Calculated properties

Within Stillinger-Weber (force field), rhombohedral ordered Cd0.625Zn0.375S0.875Se0.125 (space group R3m, No. 160) is found to have a volume of the unit cell (hexagonal axes) of 1113 Å³ and a number of atoms in the cell of 48.

Within r2SCAN+rVV10, GdAgTe2 (space group P-421m) is found to have a volume of the unit cell (8 atoms) of 238.4 Å³.

Within r2SCAN0, tetragonal Cs3Ca2Br7 (space group I4/mmm, No. 139) is found to have a volume of the unit cell of 948.5 Å³, a number of atoms in the cell of 24 and a volume per atom of 39.52 Å³.

chalcopyrite magnesium germanium phosphide was studied in r²SCAN, where its volume of the unit cell (Z = 4) equals 351.8 Å³.

Within r2SCAN+rVV10, NaTlS (space group P4/nmm) is found to have a volume of the unit cell (6 atoms) of 148.3 Å³ and a volume per atom of 24.72 Å³.

Within optB86b-vdW, orthorhombic zinc silicon nitride is found to have a volume of the unit cell (Z = 4) of 166.6 Å³ and a volume per atom of 10.41 Å³.

Within r²SCAN, orthorhombic LaMn2Ge2N (space group Cmmm, No. 65) is found to have a volume of the unit cell of 192.0 Å³ and a number of formula units Z of 2.

Within DFT-LDA, TaV2C2 (space group R-3m) is found to have a volume of the unit cell (hexagonal axes) of 160.8 Å³ and a number of atoms in the cell of 15.